Within r2SCAN+rVV10, a (010)-oriented surface of rubidium platinum arsenide (Rb₂PtAs₂) (#63) (terminated by Rb over 2 As) (remark: The ionisation energy lies outside the usual range, so it may be wrong) is found to have an out-of-plane displacement of outer rubidium atoms (positive away from the slab centre) of -0.05 Å. calcium ruthenium arsenide (CaRu₆As₄) (#187) was studied in r2SCAN, where its shear elastic modulus equals 95.5 GPa, its elastic modulus (E) equals 248 GPa, its Poisson's ratio ν equals 0.30, its crystallographic density Dx equals 9.31 g/cc, its bulk modulus B equals 205 GPa and its universal anisotropy factor AU equals 0.09. The (100) surface of KLiYF5 (P21/c) (ending in KF over F) was studied in r2SCAN, where its out-of-plane displacement of outer potassium atoms (positive away from the slab centre) equals -0.12 Å and its out-of-plane displacement of outer fluorine atoms (positive away from the slab centre) equals 0.17 Å. Within HSE06 + spin-orbit coupling, n-type carriers in C₁₁H₉CuIN₃O (#2) is found to have a maximum power factor divided by relaxation time at 300 K of 4.8 ×10¹⁰ W/(m K² s), a maximum power factor divided by relaxation time at 600 K of 5.2 ×10¹⁰ W/(m K² s) and a maximum power factor divided by relaxation time at 900 K of 4.8 ×10¹⁰ W/(m K² s). Positive charge carriers (holes) in GaH₂(BH₄) (#15) was studied in r2SCAN + spin-orbit coupling, where its Seebeck coefficient (1e+18 cm⁻³ doping, 600 K) equals 700 μV K⁻¹, its Seebeck coefficient (1e+19 cm⁻³ doping, 600 K) equals 502 μV K⁻¹, its Seebeck coefficient (1e+20 cm⁻³ doping, 600 K) equals 306 μV K⁻¹ and its Seebeck coefficient (1e+21 cm⁻³ doping, 600 K) equals 127 μV K⁻¹. Within r2SCAN, intermetallic PtAgSn₂ (#164) is found to have an electric field gradient Vzz at Ag of -10.6 ×10²¹ V/m², a η of the EFG at Ag of 0.00, an electric field gradient Vzz at Sn of 5.53 ×10²¹ V/m² and a η of the EFG at Sn of 0.00. Within r2SCAN, intermetallic V₂W₂Al (#12) is found to have a bulk modulus B of 201 GPa. Within r2SCAN, MnIr5 (Cm) is found to have a Mn 3d PDOS at EF (states/eV/Mn atom) of 0.55 and an Ir 5d PDOS at EF (states/eV/Ir atom) of 0.96. Within AM05, YPt2Pd (P4/mmm) is found to have a formation energy per atom of -0.96 eV per atom. Within r2SCAN, a (110)-oriented surface of iridium tungsten oxide (Ir₂WO₆) (#136) is found to have a surface energy per unit area of 1.42 J/m2. zincblende Sn₀.₅Ge₀.₅ (+3% equibiaxial strain in (001)) was studied in LDA, where its near-Fermi-level density of states (DOS, window half-width ≈ 0.2 eV) equals 0.070 states/eV per atom, its ΔE vs. the undeformed cell equals 12.12 meV atom⁻¹ and its mean biaxial stress (tension positive) equals 2.329 GPa. vanadium chromium silicide (V₂CrSi₆) (#21) (+2% equibiaxial strain in (100)) was studied in OFR2, where its near-Fermi-level density of states (DOS, window half-width ≈ 0.2 eV) equals 0.605 states/eV per atom. Within r2SCAN+rVV10, AgGaSe₂(101) (I4̄2d) covered by MgGeAs₂(101) (I4̄2d), lattice match 2 (remark: this method missed its lab check) is found to have a band offset VBM(MgGeAs₂) − VBM(AgGaSe₂) of 0.23 eV and a band offset CBM(MgGeAs₂) − CBM(AgGaSe₂) of 0.63 eV. Cr migration by the interstitial mechanism in SiC (P63mc) (4H, charge +1, unpaired electrons: 1) was studied in r2SCAN (remark: If the spin changes on the way, to 3 unpaired electrons, the barrier in r2SCAN could be as low as 3.01 eV; If the spin changes on the way, to 3 unpaired electrons, the barrier in HSE06 could be as low as 3.01 eV; If the spin changes on the way, to 5 unpaired electrons, the barrier in r2SCAN in the smaller cell could be as low as 3.12 eV), where its migration energy in the (0 0 1) plane equals 3.22 eV. Nb2Ag (P4/nmm) was studied in r2SCAN, where its ρ0λ along c equals 13.39 10⁻¹⁶ Ω m². Within r2SCAN, lead bismuth vanadium oxide (PbBiVO₅) (#2) (under uniaxial strain of -1.5% in the [001] direction) is found to have a lowest q = 0 optical phonon frequency ν_opt (minus sign if imaginary) of 49.06 cm⁻¹, an average electronic part of the relative permittivity of 4.846 and a polarization-averaged long-wavelength refractive index of 2.201. intermetallic HfFePt₂ (#139) was studied in r2SCAN + spin-orbit coupling, where its spin contribution to the magnetization equals 0.53 T. Ru(0001) on a corundum-type Ga₂O₃(0001) substrate was studied in r2SCAN+rVV10 (remark: this method failed a lab check: a work of adhesion's change between two substrates), where its W_sep equals 1.65 J/m2, its W_adh (upper limit 2 × metal surface energy) equals 1.65 J/m2 and its Young contact angle θY equals 119 degrees. Within r2SCAN, TbMoO₄Br (#2) (remark: 4f levels left out) is found to have an energy above the ground-state hull of 0.0 meV atom⁻¹ and a crystallographic density Dx of 5.34 g/cc. silver indium chloride (Ag₃InCl₆) (#14) was studied in r2SCAN, where its distance between the nearest indium and chlorine atoms equals 2.52 Å and its distance between the nearest silver and chlorine atoms equals 2.63 Å. Within r2SCAN+rVV10, sodium actinium plutonium selenide (Na₂AcPuSe₄) (#10) is found to have an electron occupation of the 4p subshell per selenium atom of 4.7 and an occupied Se 4p band center relative to the valence band maximum of -2.25 eV. Within HSE06, intermetallic SrPdZnGa₂ (#119) is found to have a near-Fermi-level density of states (DOS, window half-width ≈ 0.2 eV) of 0.444 states/eV per atom. Within r2SCAN+rVV10 and r2SCAN, barium tin sulfide (Ba₃SnS₄) (#25) is found to have an elastic modulus c11 of 73.2 GPa, an elastic modulus c12 of 27.3 GPa, an elastic modulus c13 of 45.4 GPa, an elastic modulus c22 of 52.2 GPa, an elastic modulus c23 of 11.6 GPa and an elastic modulus c33 of 72.1 GPa. Within r2SCAN+rVV10, mercury neptunium chloride (HgNp₂Cl₇) (#65) is found to have a DOS at EF with SOC of 0.96 per eV per atom.